DFT results

Cu2NiCl6 (C2/m) was studied in r2SCAN+U, where its volume of the unit cell (18 atoms) equals 380.5 Å³ and its volume per atom equals 21.14 Å³.
MgPd4Cd3 (I4/mmm) was studied in DFT (r2SCAN), where its volume of the unit cell equals 265.8 Å³ and its number of atoms in the cell equals 16.
Within rigid-ion Morse (force field), rutile SnO2 (P42/mnm) is found to have a volume of the unit cell (6 atoms) of 71.80 Å³.
Within DFT (r2SCAN), Ti3GaC (C2/m) is found to have a volume of the unit cell of 284.0 Å³, a number of atoms in the cell of 20 and a volume per atom of 14.20 Å³.
Sm16AsS15 (Pmmm) was studied in DFT (r2SCAN), where its volume of the unit cell (32 atoms) equals 733.8 Å³ and its volume per atom equals 22.93 Å³.
Within DFT (r2SCAN), CaOsSi2 (Cmcm) is found to have a volume of the unit cell (16 atoms) of 293.8 Å³.
BaSrZr2O6 (P4/mmm) was studied in DFT (PBEsol) (remark: doubtful), where its volume of the unit cell equals 143.1 Å³, its number of formula units Z equals 1 and its volume per atom equals 14.31 Å³.
Within r2SCAN+rVV10, BeSnAsP (Cc) is found to have a volume of the unit cell (Z = 4) of 333.6 Å³ and a volume per atom of 20.85 Å³.
Ru4IrNiAl6 (P4mm) was studied in r2SCAN+rVV10, where its volume of the unit cell equals 155.6 Å³ and its number of formula units Z equals 1.
Within DFT (r2SCAN), antiperovskite Mg3NAs (Pm-3m) is found to have a volume of the unit cell of 74.29 Å³, a number of formula units Z of 1 and a volume per atom of 14.86 Å³.
Within DFT (r2SCAN), YbCo2Si2 (I4/mmm) is found to have a volume of the unit cell of 142.6 Å³ and a number of formula units Z of 2.
Hf4TaW3Si4 (I-42m) was studied in hybrid DFT (HSE06), where its volume of the unit cell equals 408.5 Å³ and its number of formula units Z equals 2.
Within DFT (r2SCAN), Ca2Au3Si (R-3m) is found to have a volume of the unit cell (hexagonal axes) of 360.6 Å³, a number of atoms in the cell of 18 and a volume per atom of 20.03 Å³.
Within hybrid DFT (HSE06), Rb2Al2Se3S (Pm) is found to have a volume of the unit cell of 282.8 Å³ and a number of atoms in the cell of 8.
TaMoSSe3 (P3m1) was studied in HSE06+D3(BJ), where its volume of the unit cell (6 atoms) equals 114.6 Å³.
Within hybrid DFT (HSE06), pyrite-type PbO2 (Pa-3) is found to have a volume of the unit cell of 151.3 Å³, a number of formula units Z of 4 and a volume per atom of 12.61 Å³.